MgCa4Sr (space group #51)
functional: r2SCAN
volume of the unit cell (12 atoms): 507.8 Å³

SbB4P5 (space group #160)
functional: r2SCAN
volume of the unit cell (hexagonal axes, 30 atoms): 424.9 Å³
volume per atom: 14.16 Å³

Hg4CdSTe4 (space group #44)
functional: optPBE-vdW
volume of the unit cell (20 atoms): 701.0 Å³

AlW (space group #129)
functional: LAK
volume of the unit cell (4 atoms): 62.81 Å³
volume per atom: 15.70 Å³

rocksalt ErAs
functional: PBEsol
remark: not the ground state
volume of the unit cell: 187.0 Å³
number of atoms in the cell: 8

AlB2-type YB2 (space group #191)
functional: PET-OMAD-S (machine-learned potential)
volume of the unit cell (3 atoms): 35.49 Å³

AuBa2O2Cl (space group #166)
functional: MACE-MPA-0 (machine-learned potential)
volume of the unit cell (hexagonal axes, Z = 3): 490.8 Å³

AlY4Se2 (space group #63)
functional: PBEsol
volume of the unit cell: 712.8 Å³
number of formula units Z: 4
volume per atom: 25.46 Å³

SnTiS4 (space group #10)
functional: PBE+D3(BJ)
volume of the unit cell (6 atoms): 122.3 Å³

SnSrRb2IBr5 (space group #47)
functional: PBEsol
volume of the unit cell: 412.7 Å³
number of formula units Z: 1

CuCa2As2 (space group #194)
functional: r2SCAN
volume of the unit cell: 227.5 Å³
number of atoms in the cell: 10
volume per atom: 22.75 Å³

TaCoNi (space group Cmcm)
functional: HISS
volume of the unit cell (12 atoms): 150.1 Å³

Au2PtY5 (space group #55)
functional: r2SCAN
volume of the unit cell (16 atoms): 407.0 Å³

K3Ba2CaBi3 (space group Imm2)
functional: PBE
volume of the unit cell: 844.6 Å³
number of atoms in the cell: 18

Al2GaSb3 (space group #156)
functional: PBEsol
volume of the unit cell (6 atoms): 174.5 Å³

C12Cl8N4S2 (space group #12)
functional: r2SCAN+rVV10
volume of the unit cell (52 atoms): 850.9 Å³

AgPd6Co (space group #123)
functional: r2SCAN
volume of the unit cell (8 atoms): 119.0 Å³

GeSiC2 (space group #187)
functional: rev-vdW-DF2
volume of the unit cell: 60.23 Å³
number of formula units Z: 1
volume per atom: 15.06 Å³

Cu4RbS4 (space group #164)
functional: PBE
volume of the unit cell (Z = 1): 171.1 Å³

NpRh3 (space group R-3m)
functional: r2SCAN
remark: doubtful
volume of the unit cell (hexagonal axes, Z = 3): 194.2 Å³

C14H8Se2 (space group #14)
functional: rVV10
volume of the unit cell: 550.0 Å³
number of formula units Z: 2

Zn2Mg3CdTe6 (space group #8)
functional: r2SCAN
volume of the unit cell (Z = 2): 773.0 Å³

thortveitite-type Sc2Ge2O7
functional: r2SCAN
volume of the unit cell: 275.0 Å³
number of formula units Z: 2

Be3FeMn2 (space group #166)
functional: PBE
volume of the unit cell (hexagonal axes, Z = 3): 171.2 Å³